DFT results

Task: estimate the DFT (r2SCAN) result for TiV4Mn5 [No. 123].
Answer: worst-axis ρ_0λ 19.8 ×10⁻¹⁶ Ω m² and degree of transport spin polarisation 14 %